First-principles data

Rh6Lu2B (No. 225) by DFT (r2SCAN) => conventional cell volume (Z = 4) 529.6 Å³